Computed values

r²SCAN+DMFT at 600 K with no U on the anions run on V₂Mn₃O₈ (Cmce, no. 64) finished: photon energy at which an insulator's absorption reaches 5 per μm by DMFT = 2.1 eV, solar absorptance of a 200 nm film by DMFT = 32 %, absorption coefficient at 633 nm by DMFT = 0.0 per μm, reflectance at 633 nm by DMFT = 22 %, gap of the paramagnet in DMFT's optics = 2.0 eV